DFT results

When AlI4 (P21) is calculated with rev-vdW-DF2, the density is 4.12 g/cm³, the energy above competing phases is 42 meV/atom and the states at Fermi level is 0.22 per eV per atom. We ran vdW-DF-cx on LaInI (P-3m1) and found that its net moment is 0.00 μB per atom.